Task: estimate the DFT (r2SCAN) result for a film of GdSi2 on Si (001), with interfacial Bi.
Answer: interfacial energy per unit area (γ_int) 0.80 J/m^2

Q: What does HSE06 with spin–orbit coupling give for holes in triclinic Y3TaO7 (P-1, No. 2)?
A: The thermopower at 600 K for a doping level of 1e+18 cm⁻³ is 778 μV/K, the thermopower at 600 K for a doping level of 1e+19 cm⁻³ is 579 μV/K, the thermopower at 600 K for a doping level of 1e+20 cm⁻³ is 382 μV/K and the thermopower at 600 K for a doping level of 1e+21 cm⁻³ is 191 μV/K.

Task: estimate the HSE06 with spin–orbit coupling result for holes in rhombohedral RhF3 (R-3c, No. 167).
Answer: (PF/τ)_max (300 K) 16 ×10¹⁰ W/(m K² s), (PF/τ)_max (600 K) 22 ×10¹⁰ W/(m K² s) and (PF/τ)_max (900 K) 23 ×10¹⁰ W/(m K² s)

Q: What does DFT (r2SCAN) give for rhombohedral Rb2Os3TaO12 (R-3m, No. 166)?
A: The convex hull distance ΔE_hull is 18 meV/atom, the cohesive energy is 5.47 eV/atom, the density is 6.96 g/cm^3 and the formation energy E_f calculated with spin–orbit coupling (SOC) is -1.709 eV/atom.

Q: What does DFT (r2SCAN) give for tetragonal Ba4SnBi (I4_1/amd, No. 141)?
A: The K0 is 22 GPa.

Task: estimate the DFT (r2SCAN) result for recoil-free γ-ray resonance absorption by tin-119 in tetragonal YGa2Sn (P4/mmm, No. 123).
Answer: Sn Mössbauer isomer shift with respect to CaSnO3 or SnO2 2.16 mm/s, nuclear quadrupole splitting of Sn -1.33 mm/s, tin electric field gradient (Vzz) 16.1 ×10²¹ V/m² and Sn-site field-gradient asymmetry parameter 0.00

Q: What does r2SCAN+rVV10 shifted to the HSE06 gap give for monoclinic Cs3Tm11Te18 (C2/m, No. 12)?
A: The n∞ is 2.69, the optical permittivity ε_opt is 7.23, the refractive index at 589 nm is 3.11, the static electronic birefringence is 0.112, the birefringence Δn at 589 nm is 0.216 and the lowest photon energy with direct absorption coefficient α_dir ≥ 1 μm⁻¹ is 2.04 eV.

Task: estimate the r2SCAN+U result for orthorhombic CaCrB3O7 (Cmme, No. 67) (at 300 kelvin).
Answer: median phonon mean free path for heat conduction 24 nm, v_median of heat-carrying phonons 5.0 km s⁻¹ and median heat-carrier lifetime 4.7 ps